{"formula": "Al3GaP3As", "sg": "Amm2", "xc": "LDA", "unit cell volume (16 atoms) [Å³]": 330.1, "volume per atom [Å³]": 20.63}
{"formula": "TlBi", "sg": "Pm-3m", "xc": "PET-MAD-S 1.6 (machine-learned potential)", "unit cell volume [Å³]": 61.71, "number of atoms in the cell": 2, "volume per atom [Å³]": 30.86}
{"formula": "Bi2Sb2Se3Te3", "sg": "Pm, #6", "xc": "PBEsol+D3", "volume of the conventional unit cell [Å³]": 297.4, "number of formula units Z": 1}
{"formula": "CaFeO3", "sg": "P2_1/m, #11", "xc": "r2SCAN", "unit cell volume [Å³]": 106.2, "number of formula units Z": 2}